Calculated properties

Within r2SCAN+U+rVV10, YBiO$_4$ (space group P2/c, no. 13) (without spin polarization) is found to have an average volume per atom of 13.0 Å³ per atom.
The (110) surface of Co5Ga4Al (space group P4/mmm) (4.0 Å film) was studied in DFT (r2SCAN), where its density of states N(E) averaged over approximately E$_F$ ± 0.2 eV equals 0.572 states/eV per atom, its spin polarization near E$_F$ equals -33.53 % and its maximum local spin moment equals 1.484 μB.